Simulation summary

LDA run on CdMg3S3Se2Zn (Cm) finished: mean electron effective mass = 0.17 electron masses
r2SCAN run on CrO3Y (R-3c) finished: Neel temperature = 156 K, mean field temperature = 217 K, Curie Weiss temperature = -229 K, magnon bandwidth = 40 meV, fastest magnon speed = 13 km/s [observed: CrO3Y (orthorhombic distorted perovskite, Pnma): Néel temperature 141 K (with weak ferromagnetism)]
r2SCANh run on GeO8Ti3 (Pmmm), using the Sn3GeO8 cell parameters finished: calculated smallest direct gap = 2.163 eV
r2SCAN+rVV10 run on C16H10AgClN4O6 (P-1) finished: bulk over shear modulus = 3.23, longitudinal sound speed = 3.79 km/s, transverse sound speed = 1.77 km/s, mean sound speed = 2.00 km/s, Debye temperature = 268 K, minimum lattice thermal conductivity = 0.83 W/(m K)
RPA@PBEsol run on CoRhPtNi (Pmmm) (remark: doubtful: it includes the strain energy of another functional's geometry) finished: formation energy = -0.06 eV per atom
r2SCAN run on LaNb2Ni9 (R-3m) finished: resistivity times mean free path along worst axis = 21.1 ×10⁻¹⁶ Ω m²
PBEsol run on cubic perovskite BaNpO3 (remark: doubtful) finished: calculated band gap = 0.00 eV
BLYP run on Ag4AuSn (P-1) finished: density of states within about 0.4 eV of the Fermi level = 0.282 states/eV per atom
r2SCAN run on FeNi2Al4 (R-3m) finished: volume = 13.1 Å³ per atom
r2SCAN+rVV10 run on K6BaI8 (Fm-3m) finished: energy above hull = 25 meV/atom, cohesive energy = 3.04 eV/atom, density = 3.34 g/cm³, formation energy with spin-orbit coupling = -1.734 eV/atom
r2SCAN run on Au4Y (I4/m) finished: colour CIELAB (L*) = 81, colour CIELAB (a*) = -3, colour CIELAB (b*) = 4, colour CIELAB (C*) = 5
PBEsol run on CCa2Ni6Sn (R-3m) finished: volume = 14.7 Å³ per atom